Simulation summary

## ScRh₄CuGa₂ (#123)
DFT-r2SCAN results
wavelength (dip in reflectance): 630 nm
reflectance (dip in reflectance): 49 %

## BaAgSn₃ (#107)
DFT-r2SCAN results
wavelength (dip in reflectance): 480 nm
reflectance (dip in reflectance): 55 %

## YFe₄Ga (#216)
DFT-r2SCAN results
wavelength (dip in reflectance): 690 nm
reflectance (dip in reflectance): 49 %

## Ru₂ZnSn (#225)
DFT-r2SCAN results
wavelength (dip in reflectance): 690 nm
reflectance (dip in reflectance): 27 %

## Ca₂GaSi (#38)
DFT-r2SCAN results
wavelength (dip in reflectance): 480 nm
reflectance (dip in reflectance): 37 %

## Ti₂WFe (#123)
DFT-r2SCAN results
wavelength (dip in reflectance): 470 nm
reflectance (dip in reflectance): 51 %

## VMnFeGe (#216)
DFT-r2SCAN results
wavelength (dip in reflectance): 540 nm
reflectance (dip in reflectance): 62 %

## Y4Pt2O (P21/m)
DFT-r2SCAN results
wavelength (dip in reflectance): 410 nm
reflectance (dip in reflectance): 29 %

## Au₂Ga₃ (#164)
DFT-r2SCAN results
wavelength (dip in reflectance): 490 nm
reflectance (dip in reflectance): 75 %

## Sc4CuC2Sb (P-6m2)
DFT-r2SCAN results
wavelength (dip in reflectance): 700 nm
reflectance (dip in reflectance): 45 %

## V₄GaC₂Sb (#187)
DFT-r2SCAN results
wavelength (dip in reflectance): 620 nm
reflectance (dip in reflectance): 53 %

## BaInSn (P3m1)
DFT-r2SCAN results
wavelength (dip in reflectance): 560 nm
reflectance (dip in reflectance): 37 %

## LaScAu₄ (#123)
DFT-r2SCAN results
wavelength (dip in reflectance): 580 nm
reflectance (dip in reflectance): 43 %

## CaLaNi₄ (#216)
DFT-r2SCAN results
wavelength (dip in reflectance): 520 nm
reflectance (dip in reflectance): 49 %

## MoIr₃Al₂ (#123)
DFT-r2SCAN results
wavelength (dip in reflectance): 430 nm
reflectance (dip in reflectance): 49 %

## LaCoSi₂ (#166)
DFT-r2SCAN results
wavelength (dip in reflectance): 630 nm
reflectance (dip in reflectance): 39 %

## Cu₅InGe (#123)
DFT-r2SCAN results
wavelength (dip in reflectance): 400 nm
reflectance (dip in reflectance): 42 %

## Sr₄Au₃In (#25)
DFT-r2SCAN results
wavelength (dip in reflectance): 410 nm
reflectance (dip in reflectance): 32 %

## TiRh₃Ga₂ (#123)
DFT-r2SCAN results
wavelength (dip in reflectance): 460 nm
reflectance (dip in reflectance): 47 %

## ZnGa₅O₈ (#216)
DFT-r2SCAN results
wavelength (dip in reflectance): 560 nm
reflectance (dip in reflectance): 1 %

## ScNi₂Sn (#194)
DFT-r2SCAN results
wavelength (dip in reflectance): 440 nm
reflectance (dip in reflectance): 42 %

## rock-salt yttrium bismuthide
r2SCAN+rVV10 results
wavelength (dip in reflectance): 410 nm
reflectance (dip in reflectance): 41 %

## Sc₂Pt₂Ga (#71)
DFT-r2SCAN results
wavelength (dip in reflectance): 410 nm
reflectance (dip in reflectance): 38 %

## Y4AgAl12 (Im-3m)
DFT-r2SCAN results
wavelength (dip in reflectance): 530 nm
reflectance (dip in reflectance): 58 %